Simulation summary

Compound & Space group & Method & Result \\
\hline
Sc2BiN & P4/nmm & r²SCAN & shortest Sc–N bond length 2.05 Å; shortest Sc–Bi bond length 3.01 Å \\
tetragonal InPt$_5$Si & P4/mmm & r²SCAN & shortest Pt–Si bond length 2.45 Å; shortest Pt–In bond length 2.80 Å \\
Ni2Rh3Ir & P4/mmm & r²SCAN & shortest Ni–Rh bond length 2.58 Å; Ir–Ir nearest-neighbor distance 2.67 Å \\
Ba2SnBiP & P21/m & r²SCAN+rVV10 & shortest Sn–P bond length 2.52 Å; shortest Sn–Bi bond length 3.00 Å; shortest Ba–P bond length 3.04 Å \\
tetragonal CdTl$_2$Br$_2$F$_2$ & I4/mmm & r²SCAN+rVV10 & shortest Cd–F bond length 2.28 Å; shortest Cd–Br bond length 2.71 Å; shortest Tl–F bond length 3.00 Å \\
MgNbRuIn & F-43m & r²SCAN & shortest Mg–In bond length 2.80 Å; shortest Mg–Nb bond length 2.80 Å; shortest Nb–Ru bond length 2.80 Å \\
cubic SrCsCl$_3$ & Pm-3m & r²SCAN+rVV10 & shortest Sr–Cl bond length 2.81 Å; shortest Cs–Cl bond length 3.98 Å \\
CuSeO4 & C2221 & r²SCAN+U & shortest Se–O bond length 1.64 Å; shortest Cu–O bond length 1.93 Å \\
orthorhombic RuMgLa & Cmce & r²SCAN & shortest La–Ru bond length 2.33 Å; shortest Mg–Ru bond length 2.76 Å \\
triclinic Ce$_2$Ge$_3$O$_9$ & P-1 & r²SCAN+U & shortest Ge–O bond length 1.72 Å; shortest Ce–O bond length 2.29 Å \\
cubic IrPS & P2$_1$3 & r²SCAN & shortest P–S bond length 2.18 Å; shortest Ir–P bond length 2.34 Å \\
TlReO4 & P21/c & r²SCAN & shortest Re–O bond length 1.73 Å; shortest Tl–O bond length 2.83 Å \\
RaBiO(BO3) & Pnma & r²SCAN & shortest B–O bond length 1.38 Å; shortest Bi–O bond length 2.00 Å; shortest Ra–O bond length 2.80 Å \\
tetragonal BiZr$_2$Ca$_2$Sb & P4mm & r²SCAN+rVV10 & shortest Zr–Sb bond length 3.06 Å; shortest Zr–Bi bond length 3.13 Å; shortest Ca–Bi bond length 3.19 Å; shortest Ca–Sb bond length 3.19 Å \\
monoclinic Np$_2$InCl$_8$ & C2/m & r²SCAN+rVV10 & shortest Np–Cl bond length 2.78 Å; shortest In–Cl bond length 3.13 Å \\
defect chalcopyrite Ga$_2$HgSe$_4$ & - & r²SCAN+rVV10 & shortest Ga–Se bond length 2.41 Å; shortest Hg–Se bond length 2.66 Å \\
orthorhombic RhSc$_3$C$_4$ & Immm & r²SCAN & C–C nearest-neighbor distance 1.44 Å; shortest Rh–C bond length 2.18 Å; shortest Sc–C bond length 2.34 Å \\
monoclinic MnI$_2$O$_6$ & P2$_1$ & r²SCAN & shortest I–O bond length 1.82 Å; shortest Mn–O bond length 2.12 Å \\
tetragonal CrAcSrO$_4$ & I4mm & r²SCAN+U & shortest Cr–O bond length 1.96 Å; shortest Ac–O bond length 2.47 Å; shortest Sr–O bond length 2.52 Å \\
RbKFe2S4 & C2 & r²SCAN+rVV10 & shortest Fe–S bond length 2.22 Å; shortest K–S bond length 3.34 Å; shortest Rb–S bond length 3.36 Å \\
orthorhombic Ir$_2$VYSb$_2$ & Pmn2$_1$ & r²SCAN & shortest V–Ir bond length 2.37 Å; shortest Ir–Sb bond length 2.60 Å; shortest Y–Ir bond length 2.83 Å \\
rhombohedral Sn$_6$AuPd$_3$ & R-3m & r²SCAN & shortest Pd–Sn bond length 2.72 Å; shortest Pd–Au bond length 2.76 Å \\
ScZnGe2 & I4/mmm & r²SCAN & shortest Zn–Ge bond length 2.62 Å; Ge–Ge nearest-neighbor distance 2.76 Å; shortest Sc–Ge bond length 2.84 Å \\
monoclinic UCu$_2$Ba$_2$S$_5$ & C2/m & r²SCAN & shortest Cu–S bond length 2.30 Å; shortest U–S bond length 2.68 Å; shortest Ba–S bond length 3.08 Å \\
orthorhombic Cu$_5$Pd$_6$W & Cmmm & r²SCAN & shortest Pd–Cu bond length 2.62 Å; shortest W–Pd bond length 2.63 Å \\
anti-Ruddlesden-Popper Sr$_4$P$_2$O & I4/mmm & r²SCAN+rVV10 & shortest Sr–O bond length 2.39 Å; shortest Sr–P bond length 3.03 Å \\
pyrite-type MgTe$_2$ & - & r²SCAN+rVV10 & Te–Te nearest-neighbor distance 2.76 Å; shortest Mg–Te bond length 2.95 Å \\
orthorhombic Sc$_4$NCl$_6$ & Pbam & r²SCAN & shortest Sc–N bond length 2.21 Å; shortest Sc–Cl bond length 2.54 Å \\
triclinic V$_2$NpLi$_3$Se$_6$ & P-1 & r²SCAN & shortest V–Se bond length 2.57 Å; shortest Li–Se bond length 2.66 Å; shortest Np–Se bond length 2.79 Å \\
monoclinic Ag$_4$TeO$_5$ & C2/c & r²SCAN & shortest Te–O bond length 1.90 Å; shortest Ag–O bond length 2.17 Å \\
orthorhombic Sn$_4$Ni$_2$LaSr & Amm2 & r²SCAN & shortest Ni–Sn bond length 2.47 Å; shortest La–Sn bond length 3.41 Å; shortest Sr–Sn bond length 3.41 Å \\
monoclinic PtPd$_3$Zr$_4$ & Pm & r²SCAN & shortest Zr–Pd bond length 2.76 Å; shortest Zr–Pt bond length 2.77 Å \\